Calculated properties

SrAlF5 (space group C2/c) | r2SCAN shifted to the HSE06 gap | direct-transition absorption onset at α = 1 × 10⁴ cm⁻¹ 9.67 eV | computed offset of the absorption onset above the band gap 0.37 eV | direct-transition absorption onset at α = 10 × 10⁴ cm⁻¹ 10.52 eV | α_direct at λ = 589 nm 0.00 per μm | ideal solar cell efficiency for a 0.5 μm thick absorber with direct absorption only 0.0 %
BaLaCoO4 (barium lanthanum cobalt oxide) (space group I4mm) | optB88-vdW | total magnetic moment per atom 0.35 μ_B/atom
Ba2Ta6O15(SeO3)2 (space group C2/m) | HSE06 hybrid DFT | computed band gap 4.44 eV
Bi2Nb3S6 (space group P63/mcm) | r2SCAN meta-GGA | color coordinate L* 66 | redness (a*) 4 | CIE b* -4 | C* 6
Dy2SiO4Se (space group Pbcm) | r2SCAN meta-GGA | hole eff. mass (b direction) 0.33 mₑ | a-axis hole mass mh,a 20 mₑ | c-axis hole mass mh,c 25 mₑ
Au2Zn intermetallic (space group Immm) | r2SCAN meta-GGA | bare plasma frequency ωpl 8.69 eV | Fermi-surface rms average of vF 13.8 ×10⁵ m/s | ρ0λ product 9.15 ×10⁻¹⁶ Ω m² | lowest plasma frequency ωp 8.50 eV | maximum Drude plasma frequency 8.95 eV | resistivity–mean free path product along the best axis 8.55 ×10⁻¹⁶ Ω m²
MoSeTe on GaS | r2SCAN+rVV10 | adhesion energy 14.50 meV/Å² | d_interlayer 3.762 Å | interface dipole potential step 0.005 eV
LaV6Sn6 intermetallic (space group P6/mmm) | r2SCAN meta-GGA (remark: metallic, and in good metals electrons carry most of the heat) | ratio of bulk to shear moduli (K/G) 1.18 | longitudinal sound velocity 4.79 km/s | transverse speed of sound 3.02 km/s | average elastic wave velocity vm 3.33 km/s | Debye temperature θD 365 K | theoretical minimum κL 0.82 W/mK